Calculated properties

| Formula | Space group | Functional | Remark | Magnetic moment [μB per formula unit] |
|---|---|---|---|---|
| orthorhombic Ti3FeO6 | Cmc21 | PBEsol+SOC | another spin order may be lower | 2.00 |
| monoclinic AgCdAlTe3 | Cm | HSEsol | - | 0.00 |
| cubic La2NiMnS6 | Fm-3m | DFT (PBE) | another spin order may be lower | 3.47 |
| monoclinic Fe2Co7Ni3 | Cm | HSE12s | another spin order may be lower | 23.21 |
| trigonal Fe7Co2 | P-3m1 | HSE03 | - | 22.89 |
| K2LiRhCl6 | Fm-3m | r²SCAN+rVV10 | - | 0.00 |
| FeNiAs | P-62m | PBEsol+SOC | not the ground state | 2.23 |
| triclinic HS2O4F3 | P-1 | r²SCAN+D4 | - | 0.00 |
| orthorhombic Ba2CdAs2 | Cmc21 | r2SCAN meta-GGA | - | 0.00 |
| fluorite-type AuIn2 | - | r2SCAN meta-GGA | - | 0.00 |
| AlTi4N3 | P63/mmc | r2SCAN meta-GGA | - | 0.00 |
| tetragonal Gd2Ag3Cd8 | I-42m | PBE+U | - | 0.00 |
| monoclinic Ga2SnBr8 | C2/m | optB86b-vdW | - | 0.00 |
| cubic HfO2 | - | r2SCAN meta-GGA | - | 0.00 |
| LiBF4 | P-42m | r²SCAN+rVV10 | - | 0.00 |
| monoclinic NbNi3P2 | Pm | DFT (PBE) | - | 0.00 |
| orthorhombic Mn2IrRh2PtAlGa | I212121 | r2SCAN meta-GGA | another spin order may be lower | 9.17 |
| hexagonal CuSb | P63/mmc | DFT (PBEsol) | - | 0.00 |
| hexagonal KCaAs | P63/mmc | r2SCAN meta-GGA | - | 0.00 |
| orthorhombic Cu3NbS4 | Fmm2 | r²SCAN+rVV10 | - | 0.00 |
| orthorhombic CsYF4 | Cmcm | r2SCAN meta-GGA | - | 0.00 |
| cubic CrNi2Al | Pm-3m | r2SCAN meta-GGA | not the ground state | 4.42 |
| PtCuNi | F-43m | r2SCAN meta-GGA | another spin order may be lower | 1.02 |
| orthorhombic CsSn2O2F5 | Cmmm | r²SCAN+rVV10 | - | 0.00 |